Simulation summary

With GGA-PBE, we obtain for Ga₂CoMg (Pnma, no. 62) a total magnetic moment of 0.00 μB/formula unit.

With r²SCAN, we obtain for Be₄Pt₄Ce (P4₂/nmc, no. 137) (remark: the magnetic order is undecided) a magnetic moment of 0.00 μB per formula unit.